Simulation summary

DFT (r2SCAN) gives Hf3Co4Zn (R-3m) an elastic constant (C11) of 272 GPa, an elastic constant (C12) of 106 GPa, an elastic constant (C13) of 100 GPa, an elastic constant (C33) of 277 GPa, an elastic constant (C44) of 71.7 GPa and an elastic constant (C14) of -3.8 GPa.
hybrid DFT (HSE06) predicts that MoLi₃O₃F₃ (#146) (at 6 gigapascals) has a theoretical band gap of 5.70 eV.
r2SCAN+SOC predicts that mobile holes (h⁺) in CdCu₂SiTe₂S₂ (#42) (remark: The undoped crystal's own electrons and holes change the coefficient by 10 μV/K or more up to 10¹⁸ per cm³ at 600 K and up to 10¹⁹ at 900 K, and the second set's often at heavier doping and lower temperature too. Those values, of which some even have their sign reversed, hang on the gap, and on giving electrons and holes the same relaxation time. r2SCAN usually makes a gap too narrow. HSE06 gives these bands a gap of 1.14 eV) has a Seebeck coefficient at 900 K (doping 1e+18 per cm³) of -77 μV/K, a Seebeck coefficient at 900 K (doping 1e+19 per cm³) of 434 μV/K, a Seebeck coefficient at 900 K (doping 1e+20 per cm³) of 335 μV/K and a Seebeck coefficient at 900 K (doping 1e+21 per cm³) of 150 μV/K.
DFT (r2SCAN) predicts that AlHf₂Si₃ (#38) has an elastic constant (C11) of 270 GPa, an elastic constant (C12) of 120 GPa, an elastic constant (C13) of 62.3 GPa, an elastic constant (C22) of 251 GPa, an elastic constant (C23) of 68.0 GPa and an elastic constant (C33) of 198 GPa.
DFT (r2SCAN) predicts that the (101) face of GaZn₂AgS₄ (#121) (outermost layer a half layer of Ag, subsurface S, from the bulk band edges) has a surface ionization energy of 6.04 eV.
r2SCAN+U predicts that Mn2HfTiO6 (R3) has a quadrupole coupling size (Ti) of 7.65 MHz and a highest NQR line (Ti) of 1.64 MHz.
SevenNet-0 (machine-learned potential) predicts that GaSrNaF₆ (#149) has a formation energy of -3.11 eV/atom.
DFT (r2SCAN) predicts that BaGe₄O₉ (#150) (for T = 300 K) has a lattice thermal conductivity of 3.5 W/(m K), an isotopically pure lattice thermal conductivity of 3.5 W/(m K), a lattice thermal conductivity in 100 nm grains of 2.7 W/(m K), a lattice thermal diffusivity of 1.6 mm²/s, an isochoric heat capacity of 2.23 MJ/(m³ K) and a heat capacity weighted anharmonic linewidth percent of frequency of 1.3.
DFT-PBEsol gives Ni₂AuIO₆ (#146) (same cell size and shape as AgNi₂IO₆) (remark: doubtful) a spin polarisation near the Fermi level of -37.31 %.
r2SCAN+rVV10 with HSE06 band edges predicts that S vacancy in BiPS4 (Ibca) (site 16f at 0.1 0.11 0.5, in the growth that favours it most) (remark: further charges may be stable) has a formation energy with Fermi level in mid gap of 0.72 eV.
DFT (r2SCAN) predicts that Fe2Sn (P-3m1) has a bulk modulus of 118 GPa.
DFT (r2SCAN) gives GaCs₃O₃ (#12) an energy above hull of 0.0 meV/atom, a cohesive energy of 3.62 eV/atom and a density of 5.25 g/cm³.
optB88-vdW gives HfTiSnO6 (P312) a theoretical smallest direct gap of 2.537 eV.
r2SCAN+SOC predicts that Al₂Sr₃As₄ (#15) has a undoped Seebeck coefficient (best conducting, 900 K) of 503 μV/K, a undoped Seebeck coefficient (second, 900 K) of -178 μV/K and a undoped Seebeck coefficient (third, 900 K) of -127 μV/K.
LAK predicts that KI (#225) has an elastic constant C33 of 36.5 GPa, an elastic constant C44 of 4.0 GPa and an elastic constant C66 of 4.0 GPa. In experiments on KI (Fm-3m), the C44 is 3.7 GPa (rocksalt).
r2SCAN+rVV10 gives BiGaIn (#11) a quadrupole coupling size (Ga) of 16.3 MHz, a highest NQR line (Ga) of 9.16 MHz, a field gradient Vzz (Bi) of -31.0 ×10²¹ V/m², a field gradient's asymmetry (Bi) of 0.79, a quadrupole coupling size (Bi) of 316 MHz and a highest NQR line (Bi) of 50.0 MHz.